DFT results

compound  symmetry  method  result
C₃H₉Cl₃MnN₂O₂  Pca2₁  r2SCAN+U+rVV10  avg. Bader charge (N) -1.34 e; avg. Bader charge (H) 0.45 e; avg. Bader charge (Mn) 1.51 e; avg. Bader charge (C) 0.65 e; avg. Bader charge (O) -1.26 e; avg. Bader charge (Cl) -0.76 e
GeMgNi  Pnma  r2SCAN  formation energy per atom -0.37 eV per atom